Computed values

Bi2MgO6 in I4/m was studied in r2SCAN, where its net moment equals 0.00 μB per atom.
Within r2SCAN+rVV10, InB<sub>3</sub>N<sub>2</sub>P<sub>2</sub> in No. 25 ((010) biaxial strain, ε<sub>∥</sub> = +3%, ε<sub>⊥</sub> = 0) is found to have a theoretical smallest direct gap of 0.548 eV.
Within HSE06, AuTlBr<sub>4</sub> in No. 12 is found to have a mean electron mass of 0.58 electron masses.
Within r2SCAN, FeCo<sub>3</sub>B<sub>4</sub> in No. 6 (remark: metallic, and in good metals electrons carry most of the heat) is found to have a bulk over shear modulus of 1.87, a longitudinal sound speed of 8.22 km/s, a transverse sound speed of 4.59 km/s, a mean sound speed of 5.11 km/s, a Debye temperature of 771 K and a minimum lattice thermal conductivity of 2.5 W/(m K).
TiTaCo<sub>2</sub>Al<sub>4</sub> in No. 25 (under biaxial strain of -0.75% in the (010) plane) was studied in PET-OMat-S (machine-learned potential), where its volume equals 14.2 Å³ per atom.
LaAgIn<sub>2</sub> in No. 139 was studied in r2SCAN, where its colour CIELAB (L*) equals 85, its colour CIELAB (a*) equals -2, its colour CIELAB (b*) equals 7 and its colour CIELAB (C*) equals 7.
Li<sub>2</sub>AgSn<sub>2</sub> in No. 141 was studied in r2SCAN, where its mean Bader charge (Li) equals 0.87 e, its mean Bader charge (Ag) equals -0.78 e and its mean Bader charge (Sn) equals -0.48 e.
Within r2SCAN+U, Na<sub>3</sub>Mn(CO<sub>3</sub>)(PO<sub>4</sub>) in No. 11 is found to have a gap slope with pressure of 6.2 meV/GPa, a theoretical gap slope with log volume of -0.40 eV, a theoretical least direct gap slope with log volume of -0.54 eV, a log moment slope with log volume of 0.03 and a hydrostatic bulk modulus of 63.6 GPa.
Within DD-RSH-CAM, Al on the N site in Ca<sub>3</sub>AlN<sub>3</sub> in No. 14 (on the 4e position, fractional coordinates 0.34, 0.07, 0.68) is found to have a transition level above valence band (+4/+3) of 1.92 eV, a transition level below conduction band (+4/+3) of 2.12 eV, a transition level above valence band (+3/+1) of 2.52 eV, a transition level below conduction band (+3/+1) of 1.52 eV, a transition level above valence band (-1/-2) of 3.26 eV and a transition level below conduction band (-1/-2) of 0.77 eV.
C<sub>16</sub>H<sub>48</sub>Ge<sub>4</sub>In<sub>2</sub>P<sub>2</sub> in No. 2 was studied in DD-r2SCANH, where its theoretical band gap equals 6.42 eV.
Mg<sub>4</sub>SiTe<sub>6</sub> in No. 9 was studied in r2SCAN+rVV10 shifted to the HSE06 gap, where its refractive index at long wavelengths equals 2.56, its electronic permittivity equals 6.54, its refractive index at 589 nm equals 2.81, its birefringence at long wavelengths equals 0.027, its birefringence at 589 nm equals 0.050 and its onset of direct absorption at 1 per μm equals 2.22 eV.
Within r2SCAN, Cu<sub>8</sub>Sb in No. 139 is found to have a field gradient Vzz (Sb) of -4.84 ×10²¹ V/m², a field gradient's asymmetry (Sb) of 0.00, a quadrupole coupling size (Sb) of 63.5 MHz and a highest NQR line (Sb) of 19.1 MHz.